DFT results

Within EAM (force field), AgCuAl (space group No. 164) is found to have an elastic stiffness constant C11 of 111.0 GPa, an elastic stiffness constant C12 of 70.65 GPa, an elastic stiffness constant C13 of 60.48 GPa, an elastic stiffness constant C33 of 161.4 GPa and an elastic stiffness constant C44 of 5.13 GPa.
Fe2IrZn (space group P4/mmm) was studied in SevenNet-0 (machine-learned potential), where its elastic stiffness constant C11 equals 93.54 GPa, its elastic stiffness constant C12 equals 148.8 GPa, its elastic stiffness constant C13 equals 126.1 GPa, its elastic stiffness constant C33 equals 291.4 GPa and its elastic stiffness constant C44 equals 35.47 GPa.
Within B3LYP, fayalite (Fe2SiO4) (remark: from a calculation that gave no moduli) is found to have an elastic stiffness constant C11 of 159 GPa, an elastic stiffness constant C12 of 88.4 GPa, an elastic stiffness constant C13 of 65.1 GPa, an elastic stiffness constant C33 of 244 GPa, an elastic stiffness constant C44 of 32.4 GPa and an elastic stiffness constant C66 of -20.9 GPa.
Within BLYP, LiIn (space group Fd-3m) (remark: from a calculation that gave no moduli) is found to have an elastic stiffness constant C11 of 24.3 GPa, an elastic stiffness constant C12 of 27.4 GPa, an elastic stiffness constant C13 of 27.4 GPa, an elastic stiffness constant C33 of 24.3 GPa, an elastic stiffness constant C44 of 15.0 GPa and an elastic stiffness constant C66 of 15.0 GPa. Measurements on LiIn (Fd-3m) find a C11 of 56 GPa, a C12 of 41.69 GPa (single crystal, 293 K, ultrasonic) and a C44 of 26.36 GPa (single crystal, 293 K, ultrasonic).
scheelite LuNbO4 (space group No. 88) was studied in PET-OMAD-S (machine-learned potential) (remark: doubtful: the cell is unstable against strain in DFT), where its elastic stiffness constant C11 equals 222.7 GPa, its elastic stiffness constant C12 equals 125.9 GPa, its elastic stiffness constant C13 equals 45.69 GPa, its elastic stiffness constant C33 equals 124.7 GPa and its elastic stiffness constant C44 equals -5.89 GPa.
Within PBE0, barite-type BaCrO4 (remark: from a calculation that gave no moduli) is found to have an elastic stiffness constant C11 of 83.7 GPa, an elastic stiffness constant C12 of 40.1 GPa, an elastic stiffness constant C13 of 40.6 GPa, an elastic stiffness constant C33 of 99.2 GPa, an elastic stiffness constant C44 of -3.6 GPa and an elastic stiffness constant C66 of 13.0 GPa.
Within MEAM (force field), MnNi7 (space group Im-3m) (remark: doubtful: the cell is unstable against strain in DFT) is found to have an elastic stiffness constant C11 of 109.8 GPa, an elastic stiffness constant C12 of 211.0 GPa and an elastic stiffness constant C44 of 135.8 GPa.
Within optB86b-vdW, paraelectric SbSI (space group No. 62) is found to have an elastic stiffness constant C11 of 33.2 GPa.
RbVN2 (space group No. 122) was studied in MACE-MPA-0 (machine-learned potential) (remark: doubtful: the cell is unstable against strain in DFT), where its elastic stiffness constant C11 equals 112.0 GPa, its elastic stiffness constant C12 equals 24.67 GPa, its elastic stiffness constant C13 equals 50.55 GPa, its elastic stiffness constant C33 equals 75.93 GPa and its elastic stiffness constant C44 equals -5.24 GPa.
YMn3Ni2 (space group No. 191) was studied in PET-OMat-S (machine-learned potential) (remark: not the ground state), where its elastic stiffness constant C11 equals 78.95 GPa, its elastic stiffness constant C12 equals 78.56 GPa, its elastic stiffness constant C13 equals 66.21 GPa, its elastic stiffness constant C33 equals 164.9 GPa and its elastic stiffness constant C44 equals 63.23 GPa.
InGa5B2N8 (space group No. 160) was studied in PET-OMat-S (machine-learned potential), where its elastic stiffness constant C11 equals 82.74 GPa, its elastic stiffness constant C12 equals 326.1 GPa, its elastic stiffness constant C13 equals 86.64 GPa, its elastic stiffness constant C33 equals 451.4 GPa and its elastic stiffness constant C44 equals 74.05 GPa.